Computed values

AgCuCoSn in F4̄3m, #216; PET-OMat-S (machine-learned potential); cell volume 247.5 Å³; number of atoms in the cell 16
ordered Ba₀.₃₇₅Sr₀.₆₂₅S in Amm2, #38; MACE-MPA-0 (machine-learned potential); cell volume 962.1 Å³; number of atoms in the cell 32
Ba₃Re₂MnO₉ in P6₃/mmc, #194; PBE+U; cell volume 429.9 Å³; number of formula units Z 2
ordered Al₀.₇₅In₀.₂₅As in P4̄3m, #215; vdW-DF-C09; cell volume (8 atoms) 195.9 Å³
Ba2La2GeS3 in Pmma; r²SCAN+rVV10; cell volume (16 atoms) 482.7 Å³
Ba₃Ho₄O₉ in R3, #146; HSE; cell volume (hexagonal axes) 802.6 Å³; number of atoms in the cell 48; volume per atom 16.72 Å³
Cs₄BiNbCl₁₂ in R3̄m, #166; PBE+D3(BJ); cell volume (hexagonal axes) 1757 Å³; number of formula units Z 3
KBaI₂Br in P4/mmm, #123; SCAN; cell volume 280.4 Å³; number of formula units Z 1
MoAgCu₂ in Pmm2, #25; LDA; cell volume (Z = 1) 54.00 Å³; volume per atom 13.50 Å³
Na₉Sn₄ in Cmcm, #63; r²SCAN+rVV10; cell volume 1430 Å³; number of atoms in the cell 52
PbGe₄Se₅ in R3m, #160; r²SCAN+rVV10; cell volume (hexagonal axes) 719.4 Å³; number of atoms in the cell 30; volume per atom 23.98 Å³
BaC₂ in Pa3̄, #205; GGA-PBE; cell volume 281.2 Å³; number of atoms in the cell 12; volume per atom 23.43 Å³
InZr2N2 in P4/nmm; r²SCAN; cell volume 158.8 Å³; number of atoms in the cell 10
Ni3AlSn in C2/m; r²SCAN; cell volume 1876 Å³; number of atoms in the cell 140; volume per atom 13.40 Å³
β-BeO; GGA-PBE; cell volume 58.28 Å³; number of formula units Z 4; volume per atom 7.286 Å³
GaGeP in P3m1, #156; BLYP; cell volume 139.5 Å³; number of formula units Z 2
TiNi2In in Fm-3m; OFR2; cell volume 220.7 Å³; number of formula units Z 4
Na₂PbPuF₈ in Pmmm, #47; r²SCAN; cell volume 176.9 Å³; number of formula units Z 1
La₂Cu₂I in P6̄m2, #187; r²SCAN; cell volume (Z = 1) 138.4 Å³; volume per atom 27.68 Å³
AgNCO in Cmcm, #63; r²SCAN+D4; cell volume 236.6 Å³; number of formula units Z 4; volume per atom 14.79 Å³
InAl₃NAs₃ in Pmm2, #25; BEEF-vdW; cell volume 165.8 Å³; number of atoms in the cell 8
CdZnSeTe in R3m, #160; LDA; cell volume (hexagonal axes) 321.9 Å³; number of formula units Z 3
BaBiO₂Br in I4mm, #107; GGA-PBEsol; cell volume (Z = 2) 221.5 Å³
scheelite-type CaWO₄; LDA; cell volume 292.8 Å³; number of formula units Z 4
MgFeO₂ in P4/mmm, #123; r²SCAN; cell volume (Z = 1) 38.20 Å³
Ga3Al3P4Sb2 in Pmm2; GGA-PBEsol; cell volume (Z = 1) 273.6 Å³
PbSi₄ in R3m, #160; GGA-PBEsol; cell volume (hexagonal axes) 698.9 Å³; number of atoms in the cell 30
Au₇Zn₂ in P3̄1m, #162; r²SCAN; cell volume (9 atoms) 152.4 Å³
Sr2BN2Br in R-3m; r²SCAN; cell volume (hexagonal axes) 391.1 Å³; number of atoms in the cell 18
Nd₂CrB₄ in Ibam, #72; GGA-PBE; cell volume 478.5 Å³; number of formula units Z 4
TaTiNb₄Si₄ in P4/m, #83; PET-OMat-S (machine-learned potential); cell volume 158.8 Å³; number of formula units Z 1
Nb₆PtAg in Pm3̄, #200; r²SCAN; cell volume 140.2 Å³; number of atoms in the cell 8